Computed values

crystal, symmetry, functional, remark, result
In4AsPO10, No. 1, DFT-LDA, -, unit cell volume 199.6 Å³; number of atoms in the cell 16
NbSeBr2, No. 12, r2SCAN+rVV10, -, unit cell volume 445.0 Å³; number of formula units Z 4
RhPt, No. 166, PET-OMAD-S (machine-learned potential), -, "unit cell volume (hexagonal axes, Z = 3) 85.18 Å³"
PdTiF8, No. 5, r2SCAN+rVV10, -, unit cell volume (Z = 2) 241.4 Å³
Hf2AlSi2, Immm, DFT (PBEsol), -, unit cell volume 164.1 Å³; number of atoms in the cell 10
Hg2TlI, No. 139, r2SCAN+rVV10, -, unit cell volume (8 atoms) 268.0 Å³
K3BiF6, No. 146, r2SCAN meta-GGA, -, "unit cell volume (hexagonal axes, Z = 3) 590.3 Å³"
Cu2SiS3, No. 44, DFT (PBEsol), -, unit cell volume (Z = 2) 204.9 Å³
TiCuFeAl, No. 216, DFT (PBEsol), -, unit cell volume 200.9 Å³; number of formula units Z 4
InNiSn, No. 131, PET-OMat-S (machine-learned potential), -, unit cell volume (6 atoms) 123.2 Å³
Cr5Al8, No. 160, r2SCAN meta-GGA, -, "unit cell volume (hexagonal axes, Z = 6) 1163 Å³; volume per atom 14.91 Å³"
Na6Si3OS8, No. 14, AM05, -, unit cell volume 1626 Å³; number of formula units Z 4; volume per atom 22.59 Å³
CaZnOS, No. 186, revTPSS, -, unit cell volume (8 atoms) 139.0 Å³
SnSi3, No. 160, GFN1-xTB (tight binding), -, unit cell volume (hexagonal axes) 289.4 Å³; number of formula units Z 3
CoPd2PtNi4, P4/mmm, SevenNet-l3i5 (machine-learned potential), -, unit cell volume (Z = 1) 102.1 Å³; volume per atom 12.76 Å³
C15 HfNi2, Fd-3m, r2SCAN meta-GGA, -, unit cell volume 322.4 Å³; number of atoms in the cell 24
RuSn, No. 194, optB88-vdW, -, unit cell volume 81.97 Å³; number of atoms in the cell 4; volume per atom 20.49 Å³
AgHgSc2Au4Si4, Imm2, HSE06 hybrid DFT, -, unit cell volume 431.9 Å³; number of formula units Z 2
ScPtPd2, No. 123, mBEEF, -, unit cell volume (Z = 1) 61.91 Å³
ZrPtSi4, Amm2, PET-MAD-S 1.6 (machine-learned potential), doubtful: it relaxed to a cell whose proportions differ from the given one's by over 8%, unit cell volume 183.9 Å³; number of atoms in the cell 12
Ba2CeWS6, No. 123, DFT (PBEsol), -, unit cell volume (10 atoms) 248.7 Å³
ScZr3Si4, No. 44, DFT (PBE), -, unit cell volume (Z = 2) 284.3 Å³
cubic CaZrF6, No. 225, r2SCAN meta-GGA, -, unit cell volume (Z = 4) 621.4 Å³
Ga3Ge2, No. 166, DFT (PBE), -, unit cell volume (hexagonal axes) 288.2 Å³; number of atoms in the cell 15
MgHfIrIn, No. 216, rSCAN, -, unit cell volume (16 atoms) 282.3 Å³
In4AlAs5, R3m, PET-OMAD-S (machine-learned potential), -, "unit cell volume (hexagonal axes, 30 atoms) 814.5 Å³; volume per atom 27.15 Å³"
PbGeSi6, Amm2, GFN1-xTB (tight binding), -, unit cell volume 392.6 Å³; number of atoms in the cell 16
Se4S5, No. 5, r2SCAN+rVV10, -, unit cell volume (18 atoms) 461.9 Å³
CaPb2WO6, No. 12, MACE-MPA-0 (machine-learned potential), -, unit cell volume 295.9 Å³; number of formula units Z 2
Ni7Cu2, No. 189, EAM (force field), -, unit cell volume 102.3 Å³; number of formula units Z 1
AlPO4, P-421m, DFT (PBEsol), -, unit cell volume 97.82 Å³; number of formula units Z 2
Mg2BeHgZn2Te6, C2, r2SCAN meta-GGA, -, unit cell volume 723.7 Å³; number of formula units Z 2; volume per atom 30.15 Å³